Zn2Cl3Br in P3m1 by DFT (LDA) => unit cell volume 122.8 Å³, number of formula units Z 1
ScNi2 in Fd-3m by DFT-HSE06 => unit cell volume (Z = 8) 323.0 Å³
tetragonal ordered CuSn0.5Si0.5P2 in I-4 by DFT-PBEsol => unit cell volume 305.0 Å³, number of atoms in the cell 16, volume per atom 19.06 Å³
As4Se3 in R-3m by r2SCAN+D4 => unit cell volume (hexagonal axes) 485.8 Å³, number of atoms in the cell 21